Compound  Space group  Theory  Result
Ca6RuO8  Fm-3m, no. 225  r²SCAN  unit cell volume (Z = 4) 838.8 Å³; volume per atom 13.98 Å³
wurtzite CdS  -  PET-OMat-S+D3(BJ) (machine-learned potential)  unit cell volume 100.9 Å³; number of formula units Z 2